[DFT-PBEsol] Sn₆SiO₈ (F-43m): volume of the conventional unit cell = 1090 Å³, number of atoms in the cell = 60, volume per atom = 18.16 Å³
[r2SCANh] cubic antiperovskite Ca₃BiN: unit-cell volume (5 atoms) = 116.5 Å³
[SCAN+rVV10] YScRh₂Te₂ (P-4m2): unit cell volume = 127.7 Å³, number of atoms in the cell = 6
[DFT-PBEsol] BaSn₂ (Imma): unit cell volume = 388.4 Å³, number of atoms in the cell = 12
[DFT-PBEsol] CoAg (P2₁/m): volume of the unit cell (4 atoms) = 55.05 Å³, volume per atom = 13.76 Å³
[SCAN] bcc Sn: volume of the conventional unit cell (2 atoms) = 53.22 Å³
[DFT-r2SCAN] SrB₃PO₈ (P2₁2₁2₁): unit cell volume = 522.1 Å³, number of atoms in the cell = 52
[PBE0-1/3] MnTe (Cmc2₁): unit cell volume (8 atoms) = 261.4 Å³
[DFT-HSE06] MgZnSe₂ (R3m): unit cell volume (hexagonal axes) = 593.5 Å³, number of formula units Z = 6
[r2SCAN+rVV10] Au₂P₂Se₆ (C2/m): conventional cell volume = 494.4 Å³, number of formula units Z = 2
[DFT-r2SCAN] NaV₃O₈ (P2₁/m): unit-cell volume (Z = 2) = 313.7 Å³
[DFT-PBEsol] BaSr3Sb4H4 (P1): unit cell volume (12 atoms) = 301.5 Å³
[DFT-PBEsol] InAl3N4 (Pm): unit-cell volume = 92.81 Å³, number of atoms in the cell = 8
[r2SCAN+rVV10] Bi₂Ni₂S₅ (P4₂/m): volume of the conventional unit cell = 376.7 Å³, number of atoms in the cell = 18
[DFT-r2SCAN] ScHfNb₂CN₃ (P3m1): volume of the conventional unit cell = 89.12 Å³, number of atoms in the cell = 8, volume per atom = 11.14 Å³
[DFT-PBEsol] TaMo2C3 (P-6m2): cell volume V (12 atoms) = 126.3 Å³